HfTiSn (space group P4/nmm) / r2SCAN / size of the spin moment per titanium atom with spin-orbit interaction included: 0.82 μB